First-principles data

C6 Hf1 Si4 Zr1 (Cm, #8)
functional: PET-MAD-S 1.6 (machine-learned potential)
lowest ω_opt(Γ) (< 0 if imaginary): 115.6 cm-1

Ti3Co2Cu (P-3m1)
functional: EAM (force field)
lowest ω_opt(Γ) (< 0 if imaginary): 113.8 cm-1

Al1 Au1 Ga2 Ir2 Ti3 (Amm2, #38)
functional: DFT (PBEsol)
lowest ω_opt(Γ) (< 0 if imaginary): 80.42 cm-1

Al2 Au2 Li2 Sr1 (R-3m, #166)
functional: hybrid DFT (HSE06)
lowest ω_opt(Γ) (< 0 if imaginary): 32.97 cm-1

Br6 Mo1 (R-3, #148), at 4 GPa
functional: rVV10
lowest ω_opt(Γ) (< 0 if imaginary): 64.86 cm-1

rutile-type zirconium(IV) oxide (P42/mnm, #136)
functional: MACE-MPA-0 (machine-learned potential)
lowest ω_opt(Γ) (< 0 if imaginary): 112.9 cm-1

Br6 Cs1 Ge1 Sc1 (P312, #149), +4.5% shear strain between [11-20] and [0001]
functional: r2SCAN+D3(BJ)
lowest ω_opt(Γ) (< 0 if imaginary): 19.94 cm-1
orientationally averaged electronic relative permittivity ε_r,∞: 3.429
n_∞ (orientational average): 1.852

O1 S3 Si2 (C2, #5), +3% biaxial strain in the (010) plane
functional: PET-OMAD-S (machine-learned potential)
lowest ω_opt(Γ) (< 0 if imaginary): 104.6 cm-1